DFT results

Crystal; Functional; Polycrystalline shear modulus G [GPa]; E_iso [GPa]; Poisson coefficient ν in the isotropic approximation; Elastic stiffness coefficient c11 [GPa]; Elastic stiffness coefficient c12 [GPa]; Elastic stiffness coefficient c13 [GPa]
manganese metasilicate clinopyroxene; RPBE; 25.4; 70.7; 0.395; 219; 88.3; 104